DFT results

At the HSE level, Cu2MnHfS4 [I-42m] shows an average volume per atom of 20.8 A^3/atom.
At the r²SCAN level, distrontium divanadate (Sr2V2O7) [C2/m] (300 K) shows a constant-volume heat capacity of 1.91 MJ/(m³ K).
At the r²SCAN level, Y2Fe2C [R-3m] shows a total magnetic moment per atom of 0.00 Bohr magnetons per atom.
According to r²SCAN+rVV10, a film of Al(100) on ThOSe(001) has a closest atomic contact across the interface of 2.49 angstrom and an interface dipole potential step ΔV of -0.359 eV.
According to GGA-PBEsol, Ba2EuCaMg2 [I4/mmm] (remark: not the ground state) has a N(E) within ~0.4 eV of EF of 1.898 states/eV per atom, a spin polarization near EF of 43.82 % and a maximum atom-resolved spin moment of 7.035 Bohr magnetons.
According to DD-RSH-CAM, the carbon self-interstitial in antifluorite magnesium methanide has a (+1/+2) defect level above the top of the valence band of 1.03 eV and a (+1/+2) defect level below the bottom of the conduction band of 0.52 eV.
At the r²SCAN+rVV10 with HSE06 band edges level, Be on Al's site in Al2Se3 [Cc] (site 4a at 0 0.08 0) (remark: further charges may be stable) shows an emission linewidth at 300 K for electron capture by the 0 charge state of 0.35 eV.
According to DD-RSH-CAM, substitutional phosphorus on the sulfur site in zirconium disulphide (ZrS2) [P63mc] (2b position, fractional coordinates 1/3, 2/3, 0.38) (remark: further charges may be stable) has a (−1/+1) defect level above the top of the valence band of 0.75 eV and a (−1/+1) defect level below the bottom of the conduction band of 1.22 eV.
According to SCAN, post-perovskite calcium iridate has an Ir spin moment of 0.40 Bohr magnetons.
According to RPA+ on HSE06's orbitals, diffusion of the Si_Ti-V_Ti complex in anatase titanium(IV) oxide (charge state -4) (remark: this method missed its lab check) has a barrier height for migration in the [1 0 0] direction of 2.25 eV.
According to r²SCAN, Hf2Ti4TaNb2 [P-1] has a real part of the dielectric function at 633 nm of 1.6 and an Im(ε) at 633 nm of 31.
At the r²SCAN level, iridium-193 Mössbauer spectra of IrPtSi2 [Pmc21] shows an isomeric shift of iridium referred to Ir metal of -0.22 mm/s.
At the PBEsol+DMFT level, Hf2VCN2 [Cm] shows a largest persistent d-electron local moment in the paramagnet of 0.377 Bohr magnetons, a maximum instantaneous local moment of a d shell of 1.736 Bohr magnetons and a quasiparticle mass renormalization of 1.231.
According to HSE, Li2AlIrO4 [P2/m] (+2% (100) biaxial strain) has a calculated electronic band gap of 3.42 eV.
According to r²SCAN, WNi6Au [P4/mmm] has a mean Bader effective charge QB of W of 0.89 e, a mean Bader effective charge QB of Ni of -0.05 e and a mean Bader effective charge QB of Au of -0.57 e.
At the r²SCAN level, Rb2Cu2CrS4 [P42/mcm] shows a Curie temperature TC of 9.4 K, a mean-field estimate of the ordering temperature of 13 K, a Curie–Weiss temperature of 13 K, a magnon bandwidth of 6.0 meV, a quadratic spin-wave dispersion coefficient of 20 meV Å² and an A_exch of 0.08 pJ/m.
According to r²SCAN, RuPtAl2 [Fm-3m] has an interband imaginary permittivity ε″ at 0.5 eV of 21, an interband imaginary permittivity ε″ at 0.75 eV of 28, an interband imaginary permittivity ε″ at 1 eV of 25, an interband imaginary permittivity ε″ at 1.25 eV of 22, an interband imaginary permittivity ε″ at 1.5 eV of 19 and an interband imaginary permittivity ε″ at 2 eV of 14.
At the r²SCAN+rVV10 level, Ag2HgGeTe4 [I-4] shows a K0 of 46 GPa.
At the r²SCAN+rVV10 level, Pmn21 Cu2ZnSiS4(010) on R-3m Bi2Se3(0001) shows a work of separation W_sep of 0.275 J m⁻², a closest atomic contact across the interface of 3.35 angstrom and an interface dipole potential step ΔV of -0.0367 eV.
According to r²SCAN+rVV10, a disordered solid solution of CdSnAs1.25P0.75 [I-42d] has a mean Cd–As NN distance of 2.64 angstrom, a mean Cd–P NN distance of 2.57 angstrom, a mean Sn–As NN distance of 2.61 angstrom and a mean Sn–P NN distance of 2.53 angstrom.
According to r²SCAN+rVV10 with HSE06 band edges, a PbI2/SnSe2 heterobilayer (remark: this method failed a lab check: barrier for holes) has a valence-band offset (SnSe2 minus PbI2) of 0.324 eV.
According to r²SCAN+rVV10 shifted to the HSE06 gap, C9H6Cu3O9 [P21/m] has a lowest photon energy with direct absorption coefficient α_dir ≥ 1 μm⁻¹ of 4.03 eV, a calculated absorption edge offset above Eg of 0.15 eV, a lowest photon energy with direct absorption coefficient α_dir ≥ 10 μm⁻¹ of 4.86 eV, a 589 nm absorption coefficient due to k-conserving transitions of 0.00 per μm and a maximum theoretical PV efficiency for a 0.5-micrometer-thick absorber (direct absorption only) of 0.0 %.
According to PET-OMat-S (machine-learned potential), A15 trichromium silicide has a lowest Γ-point phonon frequency excluding acoustic modes (imaginary reported as negative) of 211.6 cm^-1.
At the HSE level, KHgScF6 [P-31c] shows a calculated minimum direct energy gap of 5.40 eV, a calculated SOC-corrected band gap of 5.25 eV and a calculated lowest direct energy gap with spin–orbit effects of 5.25 eV.